Computed values

PBEsol run on Os2B3 [P63/mmc] finished: frequency of the lowest Γ-point optical mode (negative values denote imaginary frequencies) = 92.82 cm^-1, mean coefficient of linear thermal expansion at T = 300 K = 4.218 ppm/K, basal-plane linear expansion coefficient α_⊥ at 300 K = 4.837 ppm/K, linear thermal expansivity along c at 300 K = 2.979 ppm/K, Grüneisen constant γ at 300 K = 1.534, C_p at 300 K = 84.50 J/(mol K)
r2SCAN run on InAu2Cu [P4/mmm] finished: frequency of the lowest Γ-point optical mode (negative values denote imaginary frequencies) = 47.60 cm^-1, mean coefficient of linear thermal expansion at T = 300 K = 25.90 ppm/K, Grüneisen constant γ at 300 K = 4.091, C_p at 300 K = 108.16 J/(mol K), absolute entropy at 298.15 K = 200.88 J/(mol K)
PBEsol run on RhLuH6 [R-3m] finished: frequency of the lowest Γ-point optical mode (negative values denote imaginary frequencies) = 61.80 cm^-1, mean coefficient of linear thermal expansion at T = 300 K = 15.44 ppm/K, basal-plane linear expansion coefficient α_⊥ at 300 K = 35.26 ppm/K, linear thermal expansivity along c at 300 K = -24.19 ppm/K, Grüneisen constant γ at 300 K = 1.595, C_p at 300 K = 96.88 J/(mol K)
PET-OMAD-S (machine-learned potential) run on Cu2YMg [Fm-3m] finished: frequency of the lowest Γ-point optical mode (negative values denote imaginary frequencies) = 88.11 cm^-1, mean coefficient of linear thermal expansion at T = 300 K = 16.88 ppm/K, Grüneisen constant γ at 300 K = 1.656, C_p at 300 K = 97.76 J/(mol K), absolute entropy at 298.15 K = 152.20 J/(mol K)
PBEsol run on WC-type ZrSe finished: frequency of the lowest Γ-point optical mode (negative values denote imaginary frequencies) = 238.2 cm^-1, mean coefficient of linear thermal expansion at T = 300 K = 7.715 ppm/K, Grüneisen constant γ at 300 K = 1.502, C_p at 300 K = 47.18 J/(mol K), absolute entropy at 298.15 K = 59.16 J/(mol K)
PET-OMAD-S (machine-learned potential) run on ordered Sc0.5In0.5N [P-3m1] finished: frequency of the lowest Γ-point optical mode (negative values denote imaginary frequencies) = 77.51 cm^-1, mean coefficient of linear thermal expansion at T = 300 K = 10.31 ppm/K, Grüneisen constant γ at 300 K = 2.039, C_p at 300 K = 41.28 J/(mol K), absolute entropy at 298.15 K = 41.84 J/(mol K)
PET-OMAD-S (machine-learned potential) run on Ni2GaAl [Fm-3m] finished: frequency of the lowest Γ-point optical mode (negative values denote imaginary frequencies) = 144.8 cm^-1, mean coefficient of linear thermal expansion at T = 300 K = 16.16 ppm/K, Grüneisen constant γ at 300 K = 2.318, C_p at 300 K = 95.44 J/(mol K), absolute entropy at 298.15 K = 123.92 J/(mol K)
PET-OMAD-S (machine-learned potential) run on HfGeSi2O8 [Immm] finished: frequency of the lowest Γ-point optical mode (negative values denote imaginary frequencies) = 30.43 cm^-1, mean coefficient of linear thermal expansion at T = 300 K = 4.665 ppm/K, Grüneisen constant γ at 300 K = 1.166, C_p at 300 K = 204.1 J/(mol K), absolute entropy at 298.15 K = 169.3 J/(mol K)